Calculations on SrOsFeS6 (P-31m) with DFT (PBEsol) yield a volume of 18.9 Å^3/atom.
With DFT (PBEsol), we obtain for Y substituting for Nd in NdPt5 (P6/mmm) (1 in 6) a density of states within about 0.4 eV of the Fermi energy of 1.452 states/eV per atom, a spin polarization near the Fermi level of 56.51 %, a net spin magnetisation per cell of 15.64 μB and a largest on-site spin moment of 3.171 μB.
With HSE06+D3, we obtain for NaCl-type calcium selenide a total magnetic moment per atom of 0.00 μ_B/atom.
Calculations on BaZn2As2O8 (#14) with DFT (r2SCAN) yield a shear modulus μ of 18.8 GPa, an elastic modulus of 50.6 GPa, a Poisson ratio of 0.35, a ρ of 4.36 g/cm³, a bulk modulus under hydrostatic loading of 52.4 GPa and a universal elastic anisotropy index of 1.4.